Calculated properties

According to r²SCAN, monoclinic InAu2Sb (space group Pm, monoclinic) has an energy above the ground-state hull of 43 meV atom⁻¹, an atomisation energy per atom of 3.07 eV atom⁻¹, a DOS at EF of 0.39 per eV per atom, a Sommerfeld constant without mass enhancement of 3.64 mJ/(mol K²), a density of 11.85 g cm⁻³ and a SOC-corrected formation energy of -0.124 eV atom⁻¹.
At the r²SCAN+rVV10 level, Rb2Tl2Cl5 (space group Ima2) shows an energy above the ground-state hull of 98 meV atom⁻¹, an atomisation energy per atom of 3.01 eV atom⁻¹, a DOS at EF of 0.11 per eV per atom, a Sommerfeld constant without mass enhancement of 2.43 mJ/(mol K²), a density of 3.95 g cm⁻³ and a SOC-corrected formation energy of -1.543 eV atom⁻¹.
According to r²SCAN, hexagonal Ir3Y2Ge (space group P6_3/mmc, hexagonal) has an energy above the ground-state hull of 56 meV atom⁻¹, an atomisation energy per atom of 6.47 eV atom⁻¹, a DOS at EF of 0.60 per eV per atom, a Sommerfeld constant without mass enhancement of 8.52 mJ/(mol K²), a density of 12.87 g cm⁻³ and a SOC-corrected formation energy of -0.879 eV atom⁻¹.
According to r²SCAN+U, orthorhombic Fe10Sr10O27 (space group Pmm2, orthorhombic) has an energy above the ground-state hull of 34 meV atom⁻¹, a DOS at EF of 0.09 per eV per atom, a Sommerfeld constant without mass enhancement of 9.9 mJ/(mol K²) and a density of 5.36 g cm⁻³.
At the r²SCAN level, tetragonal SnNi2Ho2 (space group P4/mbm, tetragonal) (remark: 4f levels left out) shows an energy above the ground-state hull of 20 meV atom⁻¹, a DOS at EF of 0.54 per eV per atom, a Sommerfeld constant without mass enhancement of 6.40 mJ/(mol K²), a density of 9.78 g cm⁻³ and a SOC-corrected formation energy of -0.615 eV atom⁻¹.
According to r²SCAN, tetragonal Au5Hf3 (space group P4/mmm, tetragonal) has an energy above the ground-state hull of 35 meV atom⁻¹, an atomisation energy per atom of 5.09 eV atom⁻¹, a DOS at EF of 0.45 per eV per atom, a Sommerfeld constant without mass enhancement of 8.56 mJ/(mol K²), a density of 16.93 g cm⁻³ and a SOC-corrected formation energy of -0.599 eV atom⁻¹.
According to r²SCAN, Sc3GeN2 (space group P63/mmc) has an energy above the ground-state hull of 47 meV atom⁻¹, an atomisation energy per atom of 5.96 eV atom⁻¹, a DOS at EF of 0.18 per eV per atom, a Sommerfeld constant without mass enhancement of 2.58 mJ/(mol K²) and a density of 4.66 g cm⁻³.
According to r²SCAN, orthorhombic In3RuNb12 (space group Pmmm, orthorhombic) has an energy above the ground-state hull of 13 meV atom⁻¹, an atomisation energy per atom of 5.78 eV atom⁻¹, a DOS at EF of 0.85 per eV per atom, a Sommerfeld constant without mass enhancement of 32.0 mJ/(mol K²) and a density of 8.88 g cm⁻³.
At the r²SCAN+rVV10 level, tetragonal Bi2Ag2Ba (space group I4/mmm, tetragonal) shows an energy above the ground-state hull of 66 meV atom⁻¹, an atomisation energy per atom of 3.16 eV atom⁻¹, a DOS at EF of 0.43 per eV per atom, a Sommerfeld constant without mass enhancement of 5.10 mJ/(mol K²), a density of 8.70 g cm⁻³ and a SOC-corrected formation energy of -0.414 eV atom⁻¹.
At the r²SCAN level, Mg5Pt10Si16 (space group F-43m) shows an energy above the ground-state hull of 0.0 meV atom⁻¹, an atomisation energy per atom of 5.14 eV atom⁻¹, a DOS at EF of 0.17 per eV per atom, a Sommerfeld constant without mass enhancement of 12.4 mJ/(mol K²), a density of 8.36 g cm⁻³ and a SOC-corrected formation energy of -0.608 eV atom⁻¹.
According to r²SCAN, tetragonal RuFe4Ti5 (space group P4/mmm, tetragonal) has an energy above the ground-state hull of 13 meV atom⁻¹, an atomisation energy per atom of 5.18 eV atom⁻¹, a DOS at EF of 0.20 per eV per atom, a Sommerfeld constant without mass enhancement of 4.6 mJ/(mol K²) and a density of 7.17 g cm⁻³.
At the r²SCAN level, SrRh4Sb2 (space group P42/mnm) shows an energy above the ground-state hull of 26 meV atom⁻¹, an atomisation energy per atom of 4.64 eV atom⁻¹, a DOS at EF of 0.65 per eV per atom, a Sommerfeld constant without mass enhancement of 10.71 mJ/(mol K²), a density of 9.29 g cm⁻³ and a SOC-corrected formation energy of -0.545 eV atom⁻¹.
At the r²SCAN level, rhombohedral NiTeSe2 (space group R-3m, rhombohedral) shows an energy above the ground-state hull of 87 meV atom⁻¹, an atomisation energy per atom of 3.15 eV atom⁻¹, a DOS at EF of 0.52 per eV per atom, a Sommerfeld constant without mass enhancement of 4.92 mJ/(mol K²), a density of 6.31 g cm⁻³ and a SOC-corrected formation energy of -0.160 eV atom⁻¹.
According to r²SCAN, rhombohedral AlGa4Mg2Sr (space group R-3m, rhombohedral) has an energy above the ground-state hull of 145 meV atom⁻¹, an atomisation energy per atom of 2.72 eV atom⁻¹, a DOS at EF of 0.41 per eV per atom, a Sommerfeld constant without mass enhancement of 7.60 mJ/(mol K²) and a density of 4.28 g cm⁻³.
At the r²SCAN level, tetragonal SnNi7Sb2 (space group I4/mmm, tetragonal) shows an energy above the ground-state hull of 82 meV atom⁻¹, an atomisation energy per atom of 4.17 eV atom⁻¹, a DOS at EF of 0.31 per eV per atom, a Sommerfeld constant without mass enhancement of 7.4 mJ/(mol K²), a density of 8.92 g cm⁻³ and a SOC-corrected formation energy of -0.071 eV atom⁻¹.
At the r²SCAN level, Y2AuGa3 (space group P3m1) shows an energy above the ground-state hull of 29 meV atom⁻¹, an atomisation energy per atom of 4.18 eV atom⁻¹, a DOS at EF of 0.20 per eV per atom, a Sommerfeld constant without mass enhancement of 2.82 mJ/(mol K²), a density of 7.79 g cm⁻³ and a SOC-corrected formation energy of -0.833 eV atom⁻¹.